| Crystal | Space group | Case | Method | Result |
|---|---|---|---|---|
| MgCd$_2$Te$_3$ (magnesium cadmium telluride) | Cc, No. 9 | uniaxially strained by +0.5% along [010] | HSE06 hybrid DFT | theoretical E$_g$^dir 2.069 eV; directionally averaged hole effective mass (harmonic mean) 0.299 m_e; strain energy 0.089 meV atom⁻¹; uniaxial stress (tension positive) 0.199 GPa |
| InHSe | P$\bar{1}$, No. 2 | - | HSE06+D3 | CBM effective mass 0.25 m_e |
| MgCoBO$_4$ | Pnma, No. 62 | N-for-O substitution, Wyck. 4c, x/a = 0.42, y/b = 0.25, z/c = 0.25 | r2SCAN with HSE06 band edges | free-to-bound emission linewidth at 300 K (hole capture in charge state -1) 0.55 eV |
| AgPtRhO4 | Imma | - | HSE06 hybrid DFT | theoretical bandgap energy 2.23 eV |
| Na$_2$MgZnAs$_2$ (sodium magnesium zinc arsenide) | P$\bar{4}$m2, No. 115 | - | HSE12s | theoretical E$_g$^dir 1.143 eV; directionally averaged hole effective mass (harmonic mean) 0.207 m_e |
| In$_2$SbSe | P4/mmm, No. 123 | - | HSE06 hybrid DFT | DOS within ~0.2 eV of E$_F$ 0.295 states/eV per atom; mean Fermi velocity ⟨v$_F$⟩ 10.07 10⁵ m/s |
| C8H8Cl2N4Zn | Ccce | - | r2SCAN+rVV10 shifted to the HSE06 gap | photon energy at which the direct absorption coefficient reaches 1 μm⁻¹ 3.78 eV; theoretical blueshift of the absorption onset from the bandgap 0.19 eV; photon energy at which the direct absorption coefficient reaches 10 μm⁻¹ 5.12 eV; α at 589 nm (direct transitions only) 0.00 per μm; photovoltaic efficiency limit of a 0.5 μm film from direct optical transitions 0.3 % |
| intermetallic Pt$_4$NiCd | P4/mmm, No. 123 | - | DFT-LDA | ΔE$_f$ -0.12 eV/atom |
| ZrTa$_3$C$_4$ (zirconium tantalum carbide) | I4/mmm, No. 139 | - | the Boltzmann equation for a metal (r2SCAN, scaled by Ziman's formula, with PBEsol's spin-orbit correction) | phonon-limited resistivity at 77 K from the Ziman formula (r2SCAN, including any spin-orbit correction) 3.43 μΩ cm |
| CaPbTi$_2$O$_6$ (calcium lead titanium oxide) | Pmm2, No. 25 | - | DFT (PBEsol) | lowest zone-center optical phonon frequency (negative if imaginary) 81.03 1/cm |
| Er$_2$HfS$_5$ (erbium hafnium sulfide) | Pnma, No. 62 | H interstitial, defect formation energy minimized over growth conditions | r2SCAN with HSE06 band edges | formation energy in the +1 charge state with the Fermi level at the valence band maximum 0.32 eV; formation energy in the -1 charge state with the Fermi level at the valence band maximum 3.31 eV |
| Zr4AuC2 | Cmcm | - | r2SCAN meta-GGA | DOS at E$_F$ with SOC 0.54 per eV per atom |